| Crystal | Space group | System | Functional | Remark | Result |
|---|---|---|---|---|---|
| Co₅KSe₈ | C2/m | - | HSE | - | computed bandgap 0.55 eV |
| CaLa2SnO6 | R-3 | - | r²SCAN | - | shear modulus μ 55.8 GPa; Young modulus 143 GPa; Poisson ratio 0.28; density 6.11 g/cm^3; bulk modulus B 109 GPa; A^U 0.75 |
| Al₃As₂GaP₂ | Pm | - | LAK | doubtful | hole effective mass (harmonic mean over directions) 0.330 m_e |
| CeAl2AmO6 | Imm2 | - | r2SCAN+U | - | computed VBM-to-CBM gap of the insulating spin channel 4.73 eV |
| AsNSr₄Te | Cmcm | - | r2SCAN+rVV10 shifted to the HSE06 gap | - | refractive index in the long-wavelength limit 2.53; high-frequency dielectric constant 6.41; RI at 589 nm 2.91; birefringence in the long-wavelength limit 0.055; refractive-index anisotropy at 589 nm 0.145; direct absorption edge (α = 1 μm⁻¹) 1.79 eV |
| AgPd₁₄Sn | P4/mmm | - | r²SCAN | - | density 11.64 g/cm^3; signed distance to the hull of all other phases (positive above) 6 meV/atom; cohesive energy per atom 4.11 eV/atom; density of states at the Fermi level 1.24 per eV per atom |
| LaCmO₂Cl₂ | P4mm | - | r2SCAN shifted to the HSE06 gap | - | refractive index in the long-wavelength limit 2.00; high-frequency dielectric constant 3.98; RI at 589 nm 2.03; birefringence in the long-wavelength limit 0.033; refractive-index anisotropy at 589 nm 0.035; constringence 45 |
| MgTiPt2 | P4/mmm | - | r²SCAN | - | real part of the dielectric function at 633 nm -8.0; optical dielectric constant (imaginary part, 633 nm) 19 |
| GeKRbSe₃ | P-1 | - | r2SCAN+rVV10 | - | energy above the convex hull 0.0 meV/atom; cohesive energy per atom 3.34 eV/atom; density 3.73 g/cm^3 |
| MoCrC | P21/c | - | r²SCAN | - | shear modulus μ 124 GPa; Young modulus 310 GPa; Poisson ratio 0.25; density 7.68 g/cm^3; bulk modulus B 200 GPa; A^U 0.27 |
| BiDyO₆Sr₂ | R-3 | - | r²SCAN | - | E(VB) − E(VB−1) 0.04 eV |
| ordered MnTe₀.₇₅Se₀.₂₅ | P-6m2 | - | r²SCAN | - | energy above the convex hull 62 meV/atom; cohesive energy per atom 3.41 eV/atom; density 6.08 g/cm^3; ΔHf (incl. SOC) -0.620 eV/atom |
| Rh2FeSn | I4/mmm | 119Sn Mössbauer spectrum | r²SCAN | - | chemical isomer shift of tin relative to SnO₂ or CaSnO₃ 1.27 mm/s; electric quadrupole splitting at the tin nucleus 0.23 mm/s; principal component of the electric field gradient at the tin site -2.81 ×10²¹ V/m²; Sn quadrupolar asymmetry parameter ηQ 0.02 |
| (0 0 1) Ag₃F₁₂Sb surface | P-1 | F termination above F and F, from the bulk band edges | r²SCAN | - | surface ionisation energy 8.80 eV |
| ZrIrGa | Pnma | - | r²SCAN | - | real part of the dielectric function at 633 nm 1.6; optical dielectric constant (imaginary part, 633 nm) 18 |
| C₄₀H₂₈O₂P₂ | P-1 | - | HSE | - | computed bandgap 2.99 eV |